{"formula": "Bi3 Ga1 S6", "sg": "#36", "case": "Bi_i, at the defect's most favorable μ limit", "xc": "r2SCAN+rVV10 with HSE06 band edges", "formation energy with Fermi level at valence band top (charge +3) [eV]": -2.29, "formation energy with Fermi level at valence band top (charge +2) [eV]": -0.33, "formation energy with Fermi level at valence band top (charge +1) [eV]": 0.63}
{"formula": "Al2 Cu2 S1 Se3", "sg": "#5", "case": "Mg_Cu, at the defect's most favorable μ limit", "xc": "r2SCAN with HSE06 band edges", "formation energy with Fermi level at valence band top (charge +1) [eV]": -0.44, "formation energy with Fermi level at valence band top (charge -1) [eV]": 4.21}
{"formula": "La1 P6 Si2", "sg": "#36", "case": "V_P, Wyckoff position 4a at (0, 0.08, 0.72), chemical potentials most favourable to the defect", "xc": "r2SCAN with HSE06 band edges", "formation energy with Fermi level at valence band top (charge +1) [eV]": 1.31, "formation energy with Fermi level at valence band top (charge 0) [eV]": 2.29, "formation energy with Fermi level at valence band top (charge -1) [eV]": 2.69, "formation energy with Fermi level at valence band top (charge -2) [eV]": 3.39, "formation energy with Fermi level at valence band top (charge -3) [eV]": 4.53}
{"formula": "rhombohedral tricalcium silicate", "sg": "#160", "case": "V_Ca, 9b site (0.17, 0.83, 0.78), under growth conditions most favorable to the defect", "xc": "r2SCAN with HSE06 band edges", "remark": "The perfect crystal gains by a distortion that a defect or a carrier set off in another calculation, so it is probably unstable at 0 K, and these numbers are for the undistorted form", "formation energy with Fermi level at valence band top (charge +2) [eV]": 3.08, "formation energy with Fermi level at valence band top (charge +1) [eV]": 2.66, "formation energy with Fermi level at valence band top (charge -1) [eV]": 3.43, "formation energy with Fermi level at valence band top (charge -2) [eV]": 4.89}